First-principles data

Crystal & Space group & System & Theory & Result \\
\hline
pyrochlore gadolinium titanate & - & neutral oxygen vacancy, site 48f at 0.42 0.12 0.12, O-rich & DFT-r2SCAN & unrelaxed formation energy E_f 6.36 eV; net moment change 0.0 μB \\
orthorhombic indium vanadate (InVO4) & Cmcm & neutral oxygen vacancy, site 8f at 0 0.25 0.05, O-rich & DFT-r2SCAN & unrelaxed formation energy E_f 4.93 eV; net moment change 0.0 μB \\
RhGa3 & P42/mnm & neutral Rh vacancy, Rh-rich & DFT-r2SCAN & unrelaxed formation energy E_f 3.24 eV; net moment change 0.0 μB \\
orthorhombic CuZr2Si4 & Cmcm & neutral silicon vacancy, site 4c at 0 0.48 0.25, Si-rich & DFT-r2SCAN & unrelaxed formation energy E_f 1.69 eV; net moment change 0.0 μB \\
hexagonal NiWP & P-62m & neutral phosphorus vacancy, site 2d at 1/3 2/3 0.5, P-rich & DFT-r2SCAN & unrelaxed formation energy E_f 2.25 eV; net moment change 0.0 μB \\
beta-barium metaphosphate & - & neutral oxygen vacancy, site 4a at 0.13 0.64 0.12, O-rich & DFT-r2SCAN & unrelaxed formation energy E_f 5.49 eV; net moment change 0.0 μB \\
Mg2Si & Fm-3m & neutral Si vacancy, Si-rich & DFT-r2SCAN & unrelaxed formation energy E_f 2.65 eV; net moment change 0.0 μB \\
A15 Mo3Ge & Pm-3n & neutral germanium vacancy, Ge-rich & DFT-r2SCAN & unrelaxed formation energy E_f 3.16 eV; net moment change 0.0 μB \\
monoclinic ZnC4O4·2H2O & C2/c & neutral hydrogen vacancy, site 8f at 0.03 0.19 0.94, H-rich & DFT-r2SCAN & unrelaxed formation energy E_f 3.29 eV; net moment change 1 μB \\
orthorhombic RuTi3O8 & Immm & neutral oxygen vacancy, site 8m at 0.24 0 0.2, O-rich & DFT-r2SCAN & unrelaxed formation energy E_f 4.83 eV; net moment change 0.1 μB \\
rhombohedral Al7GaO12 & R-3 & neutral gallium vacancy, Ga-rich & DFT-r2SCAN & unrelaxed formation energy E_f 10.73 eV; net moment change 3 μB \\
LaPrMgPb & F-43m & neutral Mg vacancy, Mg-rich & DFT-r2SCAN & unrelaxed formation energy E_f 0.34 eV \\